| crystal | space group | functional | remark | result |
|---|---|---|---|---|
| tetragonal AsGaIn₂P₂ | I-4m2 | PBE0 | doubtful: the cell isn't fully relaxed | unit-cell volume 295.9 Å³; number of formula units Z 2 |
| Li2TiO3 | Imm2 | DFT (r2SCAN) | - | unit cell volume (Z = 2) 103.3 Å³ |